DFT results

Task: estimate the TASK result for rhombohedral Mg₂SeTe (R3̄m).
Answer: electron band mass 0.30 m_0